First-principles data

## YRhGe (space group Pnma, orthorhombic)
r2SCAN results
SC gap: 0.027 meV
λL: 77 nm
superconducting coherence length: 2300 nm
γ (with electron-phonon mass enhancement): 3.8 mJ/(K² mol of formula units)
spin-summed density of states at the Fermi energy: 0.39 per eV per atom
ħω_p: 3.0 eV

## Pt2Ni3CoAl6 (space group Amm2, orthorhombic)
r2SCAN results
cell volume per atom: 13 Å³/atom